Within r2SCAN+rVV10, Pt2Te3(0001) (R-3m) on top of Ru(0001) (P6_3/mmc) is found to have a work per unit area to separate the interface into two free surfaces of 2.01 J/m2, a smallest cross-interface atomic separation of 2.57 Å and a contact potential difference of -0.447 eV.